Calculated properties

Calculations on the Mo 3d core level of scheelite-type CaMoO4 in I41/a (reference: molybdenum, in space group 229) with r²SCAN yield an E<sub>B</sub> referred to the valence-band maximum (VBM) of 229.80 eV, a core-level shift (CLS) of 1.90 eV, a core-level shift in the initial-state approximation of -0.12 eV and a screening contribution to the core-level shift of 2.01 eV.

Calculations on the O 1s core level of Ba<sub>3</sub>Si<sub>2</sub>B<sub>6</sub>O<sub>16</sub> in P-1 with HSE yield an E<sub>B</sub> referred to the valence-band maximum (VBM) of 527.97 eV.

Calculations on the Pb 4f7/2 core level of pre-perovskite PTO in I4/m with HSE yield an E<sub>B</sub> referred to the valence-band maximum (VBM) of 134.65 eV.

With HSE, we obtain for the N 1s core level of InGa<sub>3</sub>N<sub>4</sub> in Cm an E<sub>B</sub> referred to the valence-band maximum (VBM) of 394.71 eV.

With HSE, we obtain for the B 1s core level of B4C in Cm an E<sub>B</sub> referred to the valence-band maximum (VBM) of 186.85 eV.

Calculations on the Fe 2p3/2 core level of Ca2FeN2 in C2/m with HSE yield an E<sub>B</sub> referred to the valence-band maximum (VBM) of 706.09 eV.

Calculations on the Ta 4f core level of β-TaON in P21/c (reference: tantalum, in space group 229) with r²SCAN yield an E<sub>B</sub> referred to the valence-band maximum (VBM) of 23.69 eV, a core-level shift (CLS) of 2.09 eV, a core-level shift in the initial-state approximation of 0.84 eV and a screening contribution to the core-level shift of 1.25 eV.

Calculations on the As 3d core level of As2Se3 in C2/m (reference: arsenic, in space group 166) with r²SCAN yield an E<sub>B</sub> referred to the valence-band maximum (VBM) of 41.73 eV, a core-level shift (CLS) of 0.03 eV, a core-level shift in the initial-state approximation of -0.12 eV and a screening contribution to the core-level shift of 0.16 eV.

Calculations on the Ba 3d core level of CaFe2O4-type BaGd<sub>2</sub>O<sub>4</sub> (reference: barium, in space group 229) with r²SCAN yield an E<sub>B</sub> referred to the valence-band maximum (VBM) of 778.00 eV, a core-level shift (CLS) of -2.50 eV, a core-level shift in the initial-state approximation of -4.14 eV and a screening contribution to the core-level shift of 1.65 eV.

With r²SCAN, we obtain for the O 1s core level of monoclinic hafnia (reference: IrO2, in space group 136) an E<sub>B</sub> referred to the valence-band maximum (VBM) of 528.14 eV, a core-level shift (CLS) of -1.86 eV, a core-level shift in the initial-state approximation of -3.56 eV and a screening contribution to the core-level shift of 1.70 eV.

With HSE, we obtain for the O 1s core level of CaV2O4 in P21/c an E<sub>B</sub> referred to the valence-band maximum (VBM) of 528.26 eV.

With r²SCAN, we obtain for the Ti 2p core level of rhombohedral BTO in R3m (reference: titanium, in space group 194) an E<sub>B</sub> referred to the valence-band maximum (VBM) of 455.27 eV, a core-level shift (CLS) of 1.47 eV, a core-level shift in the initial-state approximation of -0.32 eV and a screening contribution to the core-level shift of 1.79 eV.